Calculated properties

formula  symmetry  theory  remark  ΔE$_{f}$ [eV/atom]
CrRu3Zn2  P4/mmm  r2SCAN  doubtful: it includes the strain energy of another functional's geometry  0.1
TlAc3O6  Cmc21  r2SCAN+rVV10  -  -3.0